Calculated properties

We ran BSE on r²SCAN on monoclinic Ag2CdSiTeS3 (space group Cm) and found that its linear dichroism of the S K edge is 0.30 Mb and its depth of the S K edge's first peak under the conduction band by the Bethe-Salpeter equation is -0.8 eV.